Computed values

HfSn₂Se₆ (C2/m, No. 12) was studied in r²SCAN+D3(BJ), where its unit cell volume equals 471.9 Å³ and its number of atoms in the cell equals 18.
TiB₄CO₆ (F-43m, No. 216) was studied in r2SCAN, where its volume of the unit cell equals 392.2 Å³ and its number of formula units Z equals 4.
Within r2SCAN, CaY2Mg (P4/mmm) is found to have a conventional cell volume (Z = 1) of 131.0 Å³.
Within r²SCAN+rVV10, defect chalcopyrite ZnGa₂Te₄ is found to have a cell volume V (Z = 2) of 421.1 Å³ and a volume per atom of 30.08 Å³.
Within r2SCAN, Au₈Si₃ (Ibam, No. 72) is found to have a volume of the conventional unit cell (44 atoms) of 785.0 Å³ and a volume per atom of 17.84 Å³.
Within BEEF-vdW, Ta2W3Ga (Cmmm) is found to have a cell volume V of 199.6 Å³, a number of atoms in the cell of 12 and a volume per atom of 16.63 Å³.
TiFe40Zn7 (Cm) was studied in r2SCAN, where its volume of the unit cell (Z = 2) equals 1161 Å³ and its volume per atom equals 12.09 Å³.
Within PBE, Ce₂OsAl₃ (R-3m, No. 166) is found to have a conventional cell volume (hexagonal axes) of 350.5 Å³ and a number of atoms in the cell of 18.